Computed values

| formula | symmetry | system | theory | result |
|---|---|---|---|---|
| monoclinic Ca3Cr2O8 | No. 5 | - | r2SCAN+U | mh* (∥ a) 5.7 m_0; hole effective mass along the b axis 7.9 m_0; effective mass of holes along c* 23 m_0 |
| tetragonal CuHg2AlSe4 | No. 82 | lithium incorporated on the mercury sublattice (Li(Hg)), Wyckoff position 2c at (0, 0.5, 0.25) | r2SCAN+rVV10 with HSE06 band edges | (1-/0) thermodynamic transition level above the valence band edge 0.02 eV; (1-/0) thermodynamic transition level below the conduction band edge 0.85 eV |
| tetragonal VAu | No. 129 | - | r2SCAN+rVV10 | electronic density of states near the Fermi level (within about 0.4 eV) 1.041 states/eV per atom |
| Rb4SnSiS6 | Cm | - | r2SCAN+rVV10 | electron effective mass m* 1.20 m_0 |